1. LaIrP (space group #109): vdW-DF-cx volume of the conventional unit cell 245.1 Å³, number of atoms in the cell 12